With DFT-r2SCAN, we obtain for the Nb-Co-In compound NbCo3In2 in P4/mmm, tetragonal an elastic constant C11 of 191 GPa, an elastic constant C12 of 112 GPa, an elastic constant C13 of 97.5 GPa, an elastic constant C33 of 184 GPa, an elastic constant C44 of 85.9 GPa and an elastic constant C66 of 98.5 GPa.

With r²SCAN with HSE06 band edges, we obtain for the point defect V_Sn in Sr4Hf3SnO12 (strontium hafnium tin oxide) in P-1, triclinic a number of unpaired electrons (q = +3) of 1, a number of unpaired electrons (q = +2) of 0.00, a number of unpaired electrons (q = 0) of 0.00, a number of unpaired electrons (q = -3) of 1 and a number of unpaired electrons (q = -4) of 0.00.

With DFT-r2SCAN, we obtain for Th6AsP2S3 in C2/m, monoclinic an avg. Bader vol. (Th) of 23.1 Å3, an avg. Bader vol. (As) of 28.9 Å3, an avg. Bader vol. (P) of 27.0 Å3 and an avg. Bader vol. (S) of 24.9 Å3.

With r²SCAN with HSE06 band edges, we obtain for In on Ge's site in Al6Ge5 in R-3c (site 12c at 0 0 0.14, in the growth that favours it most) an E_form at the VBM (q = 0) of 1.32 eV and an E_form at the VBM (q = -1) of 1.33 eV.

Calculations on Cs2Te5 (cesium telluride) in C2/m, monoclinic (lattice fixed to that of Rb2Te5) with DFT-HSE06 yield a calculated Eg (direct) of 1.336 eV.

Calculations on Al on Hf's site in KAgHfTe2Se in P21/m with DFT-HSE06 yield a (0/−) CTL above the VBM of 0.03 eV and a (0/−) CTL below the CBM of 0.59 eV.

With DFT-r2SCAN, we obtain for SrIrAl4Si2 (strontium iridium aluminum silicide) in P4/mmm, tetragonal a plasma frequency of 3.39 eV, a r.m.s. Fermi speed of 6.21 ×10⁵ m/s, a resistivity–mean free path product (ρλ) of 28.3 ×10⁻¹⁶ Ω m², a lowest free-carrier plasma energy of 2.86 eV, a maximum Drude plasma frequency of 3.63 eV and a product of resistivity and electron mean free path along the most favourable axis of 24.9 ×10⁻¹⁶ Ω m².

With DFT-r2SCAN, we obtain for lanthanum monoantimonide in P6_3/mmc, hexagonal a ρ of 4.987 g/cm^3, an avg. NN distance rNN of 3.207 Å, a lattice constant a of 5.554 Å, a unit-cell edge length c of 6.498 Å and a shortest interatomic distance involving La of 3.207 Å.

With DD-RSH-CAM, we obtain for LiAgGa2S4 (lithium silver gallium sulfide) in I-4, tetragonal (lattice fixed to that of LiAgGa2Se4) a calculated Eg (direct) of 3.295 eV.

Calculations on Na3Sc3NpSe8 (sodium scandium neptunium selenide) in R-3m, rhombohedral with r²SCAN+rVV10 yield a size of the spin moment per neptunium atom with spin-orbit interaction included of 2.87 μ_B.

With DFT-r2SCAN, we obtain for the Zr-Pd compound Zr3Pd4 in R-3, rhombohedral an occupation n_4d per Zr atom of 2.9, a centre of gravity of the occupied Zr 4d states with respect to the Fermi energy of -2.61 eV, an occupation n_4d per Pd atom of 9.2 and a centre of gravity of the occupied Pd 4d states with respect to the Fermi energy of -3.84 eV.

With HSE06+D3, we obtain for Cu4Ge2HI4Br in P-3m1, trigonal a calculated band gap of 0.2 eV.

With DFT-r2SCAN, we obtain for In3Ga3AlSb7 (indium gallium aluminum antimonide) in R3m, rhombohedral (remark: without LO-TO splitting) an ω_max(Γ) of 317 cm^-1.

Calculations on RbCaCoCl5 (rubidium calcium cobalt chloride) in C2/c, monoclinic with r²SCAN+U+rVV10 yield an E_above_hull of 41 meV/atom and a ρ of 2.57 g/cm^3.

With DFT-r2SCAN, we obtain for KAgTa2Si4O14 in P21 a calculated band gap of 4.1 eV.

Calculations on La on Ca's site in CaAl2Te4 in P4/nbm with DFT-HSE06 (remark: further charges may be stable) yield a (+/0) CTL above the VBM of 1.95 eV and a (+/0) CTL below the CBM of 0.03 eV.

Calculations on Ti4Pt4Pb3Si (titanium platinum lead silicide) in Amm2, orthorhombic with DFT-PBEsol yield a minimum optical phonon frequency ω_min at the Γ point (imaginary modes negative) of 64.60 cm^-1.

Calculations on C13H11ClN2O2 in P-1, triclinic with r²SCAN+rVV10 yield an occupation n_2p per N atom of 2.6, a centroid of the occupied N 2p PDOS (E_VBM = 0) of -7.35 eV, an occupation n_3p per Cl atom of 5.7 and a centroid of the occupied Cl 3p PDOS (E_VBM = 0) of -0.45 eV.

With DFT-HSE06, we obtain for barium calcium tungsten oxide in C2/m, monoclinic an ε∞ of 3.97, an index of refraction of 1.99, a n_max − n_min of 0.006, a R (below Eg) of 0.110 and an electronic polarizability of 17.6 Å³ per formula unit.

Calculations on La6MoO12 (lanthanum molybdenum oxide) in R-3, rhombohedral with DFT-r2SCAN yield a hole polaron binding energy (Fröhlich model) of 449 meV and an electron polaron binding energy (Fröhlich model) of 648 meV.

Calculations on scacchite (manganous chloride) with DFT (LDA) yield an average volume per atom of 21 Å^3/atom.

Calculations on ScRh6Ga5 in Cmmm with DFT-r2SCAN yield a heat of formation of -0.8 eV/atom.

With DFT-HSE06, we obtain for KAu2PSe4 in I222, orthorhombic (under 4.5 GPa pressure) a longest P bond length in the first coordination shell of 2.209 Å and a (V − V0)/V0 of -17.68 %.

Calculations on YCd2SbO6 in R3, rhombohedral with ωB97X yield a calculated Eg (direct) of 8.481 eV.